Simulation summary

La3Mg2Au3Sn (space group Amm2) by r2SCAN meta-GGA => E_f -0.8 eV/atom
monoclinic Ba2Pd6InAl (space group C2/m, #12) by r2SCAN meta-GGA => Ba 5p orbital occupancy per atom 6.0, occupied Ba 5p band center relative to the Fermi level -13.47 eV, Pd 4d orbital occupancy per atom 9.5, occupied Pd 4d band center relative to the Fermi level -2.66 eV, In 5s orbital occupancy per atom 1.3, occupied In 5s band center relative to the Fermi level -5.84 eV
Cd5SeS4 (space group R3m) by r2SCAN meta-GGA => density ρ 4.91 g/cm³, energy above the lowest-energy combination of other phases 7 meV per atom, E_coh per atom 2.76 eV/atom
PdSiSb (space group P21/c) by r2SCAN meta-GGA => CIE L* 81, CIELAB a* 1, CIE 1976 b* coordinate -2, CIE 1976 a,b chroma 2
monoclinic Ag8Al2P (space group C2/m, #12) by DFT-LDA => electronic density of states near the Fermi level (within about 0.4 eV) 0.315 states/eV per atom
orthorhombic Mn2Fe3Al3 (space group Immm, #71) by r2SCAN meta-GGA => vibrational free energy at 50 K 43 meV per atom, vibrational free energy at 100 K 42 meV per atom, vibrational free energy at 200 K 30 meV per atom, vibrational free energy at 298 K 8 meV per atom, vibrational free energy at 600 K -99 meV per atom, vibrational free energy at 1000 K -299 meV per atom
monoclinic Tl2HgSnBr4 (space group C2/m, #12) by HSE06 hybrid DFT => computed band-gap energy 2.1 eV
MgAu3Al2 (space group P4/mmm) by r2SCAN meta-GGA => Fermi-level DOS including spin-orbit effects 0.27 per eV per atom
monoclinic Mg2HgTe3 (space group Cc, #9) by r2SCAN meta-GGA => EPC constant λ at a p-type doping level of 0.05 holes/atom (r2SCAN) 0.307, r2SCAN logarithmically averaged phonon energy ħω_log at a doping of 0.05 holes per atom 6.1 meV, superconducting critical temperature T_c at a hole doping of 0.05 per atom (anisotropic theory, r2SCAN) 0.0 K, r2SCAN superconducting transition temperature at a doping of 0.05 holes per atom 0.0 K
orthorhombic La2Pt5Al3 (space group Ibam, #72) by r2SCAN meta-GGA => energy width ΔE of the hyperbolic window 0.00 eV, average imaginary part of the interband relative permittivity (800–2500 nm) 45
monoclinic YMoN3 (110) surface (space group P21/m, #11), film thickness 6.0 Å by HISS+SOC => surface IP 6.5 eV
Sr2CaGaO (space group P4/mmm) by r²SCAN+rVV10 => wavelength of the dip in reflectivity 440 nm, reflectance at the local minimum of the reflection spectrum 35 %
tetragonal ZrTiAs (space group I4/mmm, #139) by r2SCAN meta-GGA => ε_1 at 633 nm 0.27, ε_2 at 633 nm 19
BiGaTe (space group Cm) by r²SCAN and r²SCAN+rVV10 (remark: signs depend on the cell's orientation) => EO coefficient r53 1.33 pm/V, EO coefficient r42 1.30 pm/V, EO coefficient r21 -0.82 pm/V, EO coefficient r33 0.32 pm/V
orthorhombic Sc6Co2Te (space group Immm, #71) by r2SCAN meta-GGA => magnetic moment per atom 0.0 μB/atom
BaZn2(BO3)2 (space group P-1) by r2SCAN meta-GGA => specific heat at constant volume at 298 K 0.483 J/g·K
monoclinic Sr4Au5Ge2 (space group P2/m, #10) by r2SCAN meta-GGA => interband part of Im ε(ω) at a photon energy of 3 eV 7.2, interband part of Im ε(ω) at a photon energy of 5 eV 5.8
non-crystalline Al2O3, Ta_Al by HSE06 hybrid DFT (remark: this method failed its lab check; a learned potential made the glass) => CTL standard deviation across sites, (+2/+1), relative to E_VBM 0.26 eV, CTL standard deviation across sites, (+1/0), relative to E_VBM 0.21 eV, CTL standard deviation across sites, (0/-1), relative to E_VBM 0.53 eV, CTL standard deviation across sites, (+1/-1), relative to E_VBM 0.30 eV
orthorhombic Nb12MoAl3 (space group Pmmm, #47) by r2SCAN meta-GGA => energy width ΔE of the hyperbolic window 0.00 eV, average imaginary part of the interband relative permittivity (800–2500 nm) 69
orthorhombic Mo2InSn3 (space group Fmm2, #42) by PET-OMat-S (machine-learned potential) => average volume per atom 21 Å^3/atom
trigonal Ca6Au2N3Cl (space group P-3m1, #164) by r2SCAN meta-GGA => E above hull 12 meV per atom, E_coh per atom 4.13 eV/atom, density ρ 4.99 g/cm³, formation energy with SOC -1.193 eV/atom
rhombohedral Mg5Zn (space group R32, #155) by HSE03 (remark: doubtful) => electronic density of states near the Fermi level (within about 0.4 eV) 0.294 states/eV per atom
monoclinic C14H17BrN2 (space group P21, #4) by HSE06 hybrid DFT => computed lowest direct bandgap 4.75 eV, computed band gap with SOC 4.69 eV
cubic Nb3Bi (space group Pm-3n, #223) by PET-OMAD-S (machine-learned potential) => shear modulus (VRH average) 64.91 GPa, aggregate Young's modulus Y (VRH) 171.5 GPa, elastic tensor component C11 270.1 GPa, elastic tensor component C12 104.6 GPa, elastic tensor component C44 55.14 GPa, polycrystalline Poisson's ratio ν (Hill average) 0.321
monoclinic BaSn(AsO4)2 (space group C2/m, #12) by r2SCAN meta-GGA => self-trapped hole level depth 2.34 eV, energy gain upon hole self-trapping 0.921 eV
rhombohedral ordered Mg0.25Cd0.75Se (space group R3m, #160) by r2SCAN meta-GGA => average volume per atom 28 Å^3/atom
rhombohedral La8SiP3Cl4 (space group R-3m, #166) by r²SCAN+rVV10 => interband part of Im ε(ω) at a photon energy of 3 eV 5.0, interband part of Im ε(ω) at a photon energy of 5 eV 5.6
tetragonal Ti3Cr2C2N3 (space group I4mm, #107) by HSE06 hybrid DFT => magnetic moment per atom 0.5 μB/atom
FeAm3O6 (space group Cmc21) by r²SCAN+U => magnetic moment per atom 1.3 μB/atom
tetragonal ZnIn2SnP4 (space group I-4, #82), temperature: 300 by r²SCAN+rVV10 => maximum directional lattice thermal conductivity at 300 K from the Boltzmann transport equation with r2SCAN 41.31 W/m-K, Tr(κ_L)/3 of the isotopically pure material at 300 K (BTE, r2SCAN functional) 42.79 W/m-K, four-phonon (4ph) share of scattering among the phonons responsible for heat transport at 300 K from the Peierls–Boltzmann equation in r2SCAN 21.4 %, MFP below which phonons contribute 50% of κ_lat at 300 K (r²SCAN, BTE) 503.2 nm, κ_ph,a (300 K, r2SCAN BTE) 41.31 W/m-K, r2SCAN lattice thermal conductivity κ_L in the b direction at 300 K from the phonon Boltzmann equation 41.31 W/m-K
hexagonal CaRuO3 (space group P6322, #182), Y_Ca, on 1 of 6 sublattice sites by r2SCAN meta-GGA => energy of substitution -2.1 eV
cubic Cs2PbMnCl6 (space group Fm-3m, #225) by r²SCAN+U+rVV10 => ΔE to next VB (same spin) 0.36 eV